At the LAK level, Li5PS4Cl2 [Amm2] shows a hole effective mass (harmonic mean over directions) of 1.599 m₀. According to GLLB-SC, TiSi$_2$C$_3$ [I$\bar{4}$m2, No. 119] (+3% biaxial strain in the (001) plane) has a hole effective mass (harmonic mean over directions) of 0.820 m₀. According to GGA-PBEsol, ZnSiN$_2$ [P3m1, No. 156] (+1% biaxial strain in the (0001) plane) has a hole effective mass (harmonic mean over directions) of 0.610 m₀, a VRH shear modulus G of 92.67 GPa, a modulus of elasticity (Hill average) of 236.3 GPa, an elastic constant C$_{11}$ of 304.6 GPa and an elastic constant C$_{12}$ of 116.9 GPa. According to GGA-PBE, K2PtCl6-type Rb$_2$ZrCl$_6$ (remark: doubtful) has a hole effective mass (harmonic mean over directions) of 1.679 m₀. According to WC, Ca$_2$AsCl [R$\bar{3}$m, No. 166] has a hole effective mass (harmonic mean over directions) of 0.566 m₀. According to GGA-PBEsol, ScF3 [Pm-3m] (remark: doubtful) has a hole effective mass (harmonic mean over directions) of 3.658 m₀. At the GGA-PBE level, InAlAsP [Pmm2, No. 25] shows a hole effective mass (harmonic mean over directions) of 0.166 m₀. At the GGA-PBEsol level, YGaScN3 [Cm] (remark: doubtful) shows a hole effective mass (harmonic mean over directions) of 1.184 m₀. At the AM05 level, GaP (+1.6% biaxial strain in the (001) plane, other dimensions held) shows a hole effective mass (harmonic mean over directions) of 0.196 m₀, an energy relative to the unstrained structure of 5.524 meV atom⁻¹ and a mean in-plane stress σ$_∥$ (positive = tensile) of 2.858 GPa. Measurements on unstrained GaP (F-43m) find a hole mass of 0.5 m_e (mean value). At the AM05 level, ordered W$_{0.5}$Mo$_{0.5}$O$_3$ [P4cc, No. 103] (-1.5% uniaxial strain along [001]) (remark: doubtful) shows a hole effective mass (harmonic mean over directions) of 1.738 m₀. At the GGA-PBEsol level, In$_3$P$_2$As [I$\bar{4}$m2, No. 119] (remark: doubtful: the gap is so narrow that the bands may be inverted) shows a hole effective mass (harmonic mean over directions) of 0.051 m₀. At the MS2 level, ZnTe [F-43m] shows a hole effective mass (harmonic mean over directions) of 0.212 m₀. Experiment gives it a hole mass of 0.65 m_e (zincblende). According to r²SCAN, ordered Ga$_{0.5}$Al$_{0.5}$Sb [P$\bar{4}$m2, No. 115] (-1.2% biaxial strain in the (001) plane) has a hole effective mass (harmonic mean over directions) of 0.132 m₀, an energy relative to the unstrained structure of 2.477 meV atom⁻¹ and a mean in-plane stress σ$_∥$ (positive = tensile) of -1.134 GPa. According to mBJ, Pb$_2$GeSiO$_8$ [C2/m, No. 12] has a hole effective mass (harmonic mean over directions) of 3.418 m₀. According to optB86b-vdW, cristobalite-type BPO$_4$ [I$\bar{4}$, No. 82] (+1% biaxial strain in the (001) plane) (remark: doubtful) has a hole effective mass (harmonic mean over directions) of 3.741 m₀. According to GGA-PBE, cubic KTaO$_3$ (-3.6% biaxial strain in the (001) plane) (remark: doubtful) has a hole effective mass (harmonic mean over directions) of 1.408 m₀. According to GGA-PBE, Tl$_2$Te$_5$ [I4/m, No. 87] (remark: doubtful: the gap is so narrow that the bands may be inverted) has a hole effective mass (harmonic mean over directions) of 0.243 m₀. According to rSCAN, ordered Sc$_{0.5}$In$_{0.5}$N [P$\bar{4}$m2, No. 115] (-1% biaxial strain in the (001) plane) has a hole effective mass (harmonic mean over directions) of 1.077 m₀, an energy relative to the unstrained structure of 1.264 meV atom⁻¹ and a mean in-plane stress σ$_∥$ (positive = tensile) of -1.359 GPa. According to LDA, H$_2$Cd$_2$O$_2$BrCl [P3m1, No. 156] (2 + 2 superlattice) has a hole effective mass (harmonic mean over directions) of 0.849 m₀. At the PBEsol+D3 level, Ge$_3$Sn$_2$SiN$_8$ [Pm, No. 6] (remark: doubtful) shows a hole effective mass (harmonic mean over directions) of 1.806 m₀. According to GGA-PBEsol, NaInO$_2$ [P6$_3$/mmc, No. 194] (on the lattice of CuInO2) (remark: doubtful) has a hole effective mass (harmonic mean over directions) of 1.952 m₀. At the GGA-PBE level, cubic BAs (+1.2% biaxial strain in the (111) plane) shows a hole effective mass (harmonic mean over directions) of 0.233 m₀, an energy relative to the unstrained structure of 4.201 meV atom⁻¹ and a mean in-plane stress σ$_∥$ (positive = tensile) of 3.909 GPa. According to GGA-PBEsol, ScAlO$_3$ [P6$_3$/mmc, No. 194] has a hole effective mass (harmonic mean over directions) of 1.086 m₀, a VRH shear modulus G of 104.7 GPa, a modulus of elasticity (Hill average) of 268.6 GPa, an elastic constant C$_{11}$ of 328.2 GPa and an elastic constant C$_{12}$ of 149.7 GPa. As measured, ScAlO3 (perovskite, Pnma) has a shear modulus of 140 GPa (isotropic aggregate value). At the GGA-PBEsol level, Na$_2$LiRh$_3$O$_6$ [C2/m, No. 12] (remark: doubtful) shows a hole effective mass (harmonic mean over directions) of 4.771 m₀.